Sr-Rh-Zn compound Sr2Rh3Zn [R-3m, rhombohedral]
functional: DFT (PBEsol)
bulk resistivity × MFP, basal plane: 16.08 10⁻¹⁶ Ω m²
ρ0 × λ (∥ c): 48.32 10⁻¹⁶ Ω m²
Hill-averaged Poisson ratio: 0.336
longitudinal sound speed in the polycrystalline material: 4.350 km s⁻¹
transverse sound velocity vt of the polycrystalline aggregate: 2.160 km s⁻¹
ΘD (elastic): 272.6 K

MgCd3 [I4/mmm], on the lattice of MgAg3
functional: DFT (PBEsol)
bulk resistivity × MFP, basal plane: 8.408 10⁻¹⁶ Ω m²
ρ0 × λ (∥ c): 8.595 10⁻¹⁶ Ω m²

Zn-Sn compound ZnSn [P-6m2, hexagonal]
functional: r2SCAN meta-GGA
bulk resistivity × MFP, basal plane: 6.719 10⁻¹⁶ Ω m²
ρ0 × λ (∥ c): 7.094 10⁻¹⁶ Ω m²